compound  symmetry  case  method  mobility of holes computed using the full matrix elements [cm2/V·s]
sodium scandium sulfide NaScS2  R-3m  carriers: holes  full matrix elements in PBEsol, on HSE06's bands  35